Compound; Space group; Method; Result
Sn5ZnSe3Te3; P3m1; DFT-PBEsol; "cell volume V 418.9 Å³; number of atoms in the cell 12"
LiAg2Sb; Cmcm; DFT (r2SCAN); "cell volume V 333.0 Å³; number of atoms in the cell 16"
ZrAu2K2Te4; C222, #21; LAK; "cell volume V 620.5 Å³; number of formula units Z 2"
germanium antimonide; C2/m, #12; r²SCAN+rVV10; "cell volume V 676.6 Å³; number of formula units Z 12"
NiCu3Mn2O6; C2/m, #12; PBE+U; "cell volume V 278.2 Å³; number of formula units Z 2"
CuHgSeCl; Pbam; r²SCAN+D4; "cell volume V 377.3 Å³; number of atoms in the cell 16; volume per atom 23.58 Å³"
AlGaBP3; Imm2, #44; DFT-PBEsol; "cell volume V (12 atoms) 205.2 Å³; volume per atom 17.10 Å³"
WCrN2; P63/mmc; DFT-PBE; cell volume V (Z = 2) 74.92 Å³
delafossite silver aluminate; R-3m, #166; MACE-MPA-0 (machine-learned potential); "cell volume V (hexagonal axes) 138.2 Å³; number of formula units Z 3"
AlMgLiF6; P-31c, #163; DFT-PBE; "cell volume V 184.1 Å³; number of formula units Z 2"
Ga3In4P6As; Cm, #8; DFT (r2SCAN); "cell volume V (Z = 2) 662.0 Å³; volume per atom 23.64 Å³"
TiV2O4; Cmmm; DFT (r2SCAN); "cell volume V 149.2 Å³; number of atoms in the cell 14"
Co6MgAs3P; Amm2, #38; DFT (r2SCAN); "cell volume V 273.9 Å³; number of atoms in the cell 22; volume per atom 12.45 Å³"
BiCu3S4; I-42m, #121; DFT (r2SCAN); "cell volume V 323.2 Å³; number of formula units Z 2; volume per atom 20.20 Å³"
La3PSe2; C2/m, #12; DFT-PBEsol; cell volume V (Z = 2) 324.8 Å³
MoV2O6; P-31m, #162; DFT-PBEsol; cell volume V (9 atoms) 89.57 Å³